First-principles data

Compound	Symmetry	System	Functional	Remark	Result
RbAgGaF6	C2	(100) surface, 5.7 Å film	DFT (LDA)	doubtful: it includes the strain energy of another functional's geometry	surface formation energy 0.40 J/m^2
BaAg4Br6	I-42m	-	r²SCAN+rVV10	-	conduction-band effective mass parallel to the ab plane 0.39 m0; electron effective mass along c 0.31 m0
Hf4MnFe3	P4/mmm	-	optPBE-vdW	-	density of electronic states g(E) within roughly 0.2 eV on either side of the Fermi level 0.542 states/eV per atom; spin polarization near the Fermi level -24.63 %; largest local spin magnetic moment μ_spin 0.306 Bohr magnetons
L12 AgCu3	-	-	OFR2	-	E_form 0.09 eV per atom